r²SCAN predicts that BaAg₅In₂ (Immm) has a computed band-gap energy of 0.0 eV.

GFN1-xTB (tight binding) predicts that W₂MoReSe₈ (Imm2) (+1% (010) biaxial strain) (remark: doubtful: it relaxed to a cell whose proportions differ from the given one's by over 8%) has a computed band-gap energy of 0.0 eV.